{"formula": "tetragonal NaCuAl₂Si", "sg": "P4/nmm", "xc": "r2SCAN meta-GGA", "formation energy [eV per atom]": -0.09}
{"formula": "cubic KAg₃HfS₄", "sg": "P4̄3m", "xc": "r2SCAN+rVV10", "formation energy [eV per atom]": -0.88}
{"formula": "Cu2Te", "sg": "Fm-3m", "xc": "r2SCAN+rVV10", "formation energy [eV per atom]": 0.11, "lab value": "Cu2Te (phase not stated): formation enthalpy = -10 kcal/mol (298 K)"}
{"formula": "orthorhombic MoTa₂NbC₄", "sg": "Pmmm", "xc": "DFT-LDA", "remark": "doubtful: it includes the strain energy of another functional's geometry", "formation energy [eV per atom]": -0.49}